We ran DFT (LDA) on Ti₄In₃ [P6/mmm] and found that its ΔEf is -0.09 eV per atom.
When Y₈AsP₃S₄ [R3̄m] is calculated with DFT (r2SCAN), the mean Y Bader volume is 15.2 Å^3, the mean As Bader volume is 31.5 Å^3, the mean P Bader volume is 30.1 Å^3 and the mean S Bader volume is 28.3 Å^3.